Simulation summary

When CaPd₂Al₃ (P6/mmm) is calculated with DFT-r2SCAN, the R at λ = 450 nm is 44 %, the R at λ = 550 nm is 50 %, the R at λ = 633 nm is 58 % and the R at λ = 650 nm is 64 %.